First-principles data

MnPtPd₂ (P4/mmm)
functional: PBEsol+SOC
remark: other calculations of this phase find no net moment
magnetic moment: 4.15 μB/formula unit

Co5AgCu (I4mm)
functional: PBEsol
remark: another spin order may be lower
total spin moment: 8.14 μB/formula unit

ferrous telluride (I4̄m2)
functional: r2SCAN+rVV10
remark: the magnetic order is undecided
total spin moment: 0.00 μB/formula unit

CsCl-type LiHg (Pm-3m)
functional: r²SCAN
total spin moment: 0.00 μB/formula unit